First-principles data

crystal & symmetry & theory & mean altermagnetic spin-splitting energy calculated with the HSE06 hybrid functional [eV] \\
\hline
Ba2YOsO6 & Fm-3m & a test of r²SCAN's magnetic order (no splitting calculated) & 0.000 \\